1. InN, under biaxial strain of +3% in the (0001) plane: PBEsol on HSE06 bands+SOC spherically averaged electron mobility μn (300 K) 5170 cm2/V·s, average electron mobility in the strained plane at 300 K 5686 cm2/V·s, out-of-plane component of the electron mobility μn under in-plane strain (300 K) 4139 cm2/V·s, isotropically averaged hole mobility (T = 300 K) 83.86 cm2/V·s, mean μp within the strained plane at T = 300 K 48.91 cm2/V·s, μh (300 K, perpendicular to the strained plane) 153.7 cm2/V·s [expt.: unstrained InN (wurtzite, P63mc): electron mobility 3200 cm²/(V s), hole mobility 30 cm²/(V s) (300 K)]